{"compound": "NiCo₃As₃S₅", "space_group": "R3", "method": "r2SCAN", "cell volume V (hexagonal axes, 36 atoms) [Å³]": 523.4}
{"compound": "hexagonal CrSi₂", "method": "RPBE", "cell volume V [Å³]": 108.8, "number of atoms in the cell": 9}
{"compound": "HfTiSnSe₅S", "space_group": "Cm", "method": "r²SCAN+D3(BJ)", "cell volume V (18 atoms) [Å³]": 437.5, "volume per atom [Å³]": 24.30}
{"compound": "SrYAgSe₃", "space_group": "Cmcm", "method": "HSE06", "cell volume V (24 atoms) [Å³]": 618.6}
{"compound": "CuTi2O5", "space_group": "C2/m", "method": "r²SCAN+U", "cell volume V [Å³]": 366.4, "number of atoms in the cell": 32, "volume per atom [Å³]": 11.45}
{"compound": "Ni₂SnGe₃", "space_group": "Pn3̄m", "method": "r2SCAN", "cell volume V (12 atoms) [Å³]": 198.7, "volume per atom [Å³]": 16.56}
{"compound": "Ta3WAl12", "space_group": "Immm", "method": "PBEsol", "cell volume V [Å³]": 492.9, "number of formula units Z": 2}
{"compound": "Ca₃In₃Sn₂VO₁₄", "space_group": "P321", "method": "PET-OMAD-S+D3(BJ) (machine-learned potential)", "cell volume V (Z = 1) [Å³]": 317.3}
{"compound": "Gd₂B", "space_group": "R3̄m", "method": "SevenNet-l3i5 (machine-learned potential)", "cell volume V (hexagonal axes) [Å³]": 226.7, "number of atoms in the cell": 9, "volume per atom [Å³]": 25.18}
{"compound": "EuScAs", "space_group": "I4/mmm", "method": "r2SCAN", "cell volume V (12 atoms) [Å³]": 294.7}
{"compound": "TaS₂IBr", "space_group": "P1̄", "method": "MACE-MPA-0+D3(BJ) (machine-learned potential)", "cell volume V [Å³]": 250.8, "number of atoms in the cell": 10}
{"compound": "calcite-type FeBO₃", "method": "PBEsol", "cell volume V (hexagonal axes) [Å³]": 264.0, "number of formula units Z": 6}